compound; symmetry; case; theory; result
Pd2SnO6; C2/m; calculated at 600 K; r2SCAN+rVV10; "a-axis κ_ph within one 100 nm crystallite 9.0 W/m-K; single-grain lattice thermal conductivity κ_l (b axis, 100 nm grain) 27 W/m-K; κ_L ∥ c (within one 100 nm grain) 7.7 W/m-K"
KBrI6; R-3m; -; DFT-LDA; directional harmonic mean hole mass ⟨1/m_h*⟩⁻¹ 1.575 m_0